First-principles data

MACE-MPA-0 (machine-learned potential) run on SnC (P3m1, #156) finished: volume of the unit cell = 161.6 Å³, number of atoms in the cell = 10, volume per atom = 16.16 Å³
GGA-PBE run on CdCN2 (R-3m, #166) finished: volume of the unit cell (hexagonal axes) = 164.2 Å³, number of formula units Z = 3, volume per atom = 13.68 Å³
GGA-PBE run on Mg3SSeTe (P3m1, #156) finished: volume of the unit cell (Z = 1) = 167.1 Å³
MACE-MPA-0 (machine-learned potential) run on LiY3S3Te2 (P-62m) finished: volume of the unit cell (9 atoms) = 353.2 Å³
GFN1-xTB (tight binding) run on 2H-AlP finished: volume of the unit cell = 86.02 Å³, number of formula units Z = 2
GGA-PBEsol run on Sr2ScTaO6 (P4/mmm, #123) finished: volume of the unit cell = 132.2 Å³, number of formula units Z = 1, volume per atom = 13.22 Å³
r²SCAN run on Zr3Be5Zn (P-6m2, #187) finished: volume of the unit cell = 128.2 Å³, number of formula units Z = 1
r²SCAN+rVV10 run on Ba2AlSnSe5 (Cmc2_1, #36) finished: volume of the unit cell = 1041 Å³, number of formula units Z = 4
SevenNet-0 (machine-learned potential) run on RbKH2Cl4 (I422) finished: volume of the unit cell = 411.7 Å³, number of formula units Z = 2
GGA-PBEsol run on NbVN (P31m, #157) finished: volume of the unit cell (9 atoms) = 105.4 Å³, volume per atom = 11.71 Å³
rev-vdW-DF2 run on HfTaSnSe6 (P3m1, #156) finished: volume of the unit cell = 218.8 Å³, number of formula units Z = 1, volume per atom = 24.31 Å³
vdW-DF3-opt1 run on TiMo5 (Cmmm) finished: volume of the unit cell (Z = 2) = 184.3 Å³
GGA-PBE run on wurtzite CdS (P63mc) finished: volume of the unit cell (4 atoms) = 103.7 Å³
r²SCAN run on KBH4S4 (Cc) finished: volume of the unit cell = 791.6 Å³, number of formula units Z = 4
DFT-LDA run on Ca3SnTe4 (I-42m, #121) finished: volume of the unit cell (16 atoms) = 669.7 Å³, volume per atom = 41.85 Å³
r²SCAN run on Ca6TaO8 (Fm-3m, #225) finished: volume of the unit cell = 852.6 Å³, number of atoms in the cell = 60